D03 WTa<sub>3</sub> was studied in MS-PBEl, where its volume of the conventional unit cell (Z = 4) equals 273.9 Å³.
Within PBEsol, tetradymite-type Sb2Te2Se (space group R-3m) is found to have a conventional cell volume (hexagonal axes, 15 atoms) of 447.1 Å³.
Within PBEsol, CdHfF<sub>6</sub> (space group Fm-3m, No. 225) is found to have a unit cell volume of 598.9 Å³ and a number of atoms in the cell of 32.
In<sub>2</sub>AlP<sub>2</sub>Sb (space group Imm2, No. 44) was studied in PBEsol, where its unit cell volume (Z = 2) equals 317.2 Å³ and its volume per atom equals 26.43 Å³.
Within PBE, RbHgSe (space group Cmcm, No. 63) is found to have a volume of the conventional unit cell of 434.7 Å³ and a number of formula units Z of 4.
Os3As2S4 (space group P21/c) was studied in r²SCAN, where its cell volume V equals 286.7 Å³ and its number of formula units Z equals 2.
Within MACE-MPA-0 (machine-learned potential), Ti7Co6 (space group R-3m) is found to have a volume of the conventional unit cell (hexagonal axes, Z = 3) of 525.3 Å³ and a volume per atom of 13.47 Å³.
HZO (space group Cmmm, No. 65) was studied in r²SCAN, where its unit cell volume equals 151.7 Å³ and its number of atoms in the cell equals 12.